Formula  Space group  Case  Functional  Cubic forces at classical thermal displacements percent of harmonic  Four phonon percent of heat carrying phonons scattering  Tunnelling percent of conductivity
In₂SiTe  I-42d  at T = 600 K  r2SCAN+rVV10  27  31  4